Simulation summary

MgScSi2Te6 in R3 | r²SCAN+rVV10 | ρ_calc 5.01 g cm⁻³ | crystal binding energy relative to isolated atoms 3.65 eV atom⁻¹ | density of states at the Fermi level 0.733 per eV per atom
a-SiAlScOxNy (Si:Al:Sc = 69:24:7, O:N = 67:33) | a learned potential | volumetric mass density 2.750 g cm⁻³ | number density (ρN) 80.288 atoms/nm³ | coordination number averaged over all cations 4.157